DFT results

Calculations on Zn<sub>17</sub>MnW<sub>18</sub>N<sub>36</sub> (P-3m1) with r²SCAN (remark: the magnetic order is undecided) yield a net spin moment of 0.07 μB/atom.
Calculations on Cr<sub>5</sub>(PO<sub>4</sub>)<sub>4</sub> (P-1) with HSE yield a net spin moment of 0.00 μB/atom.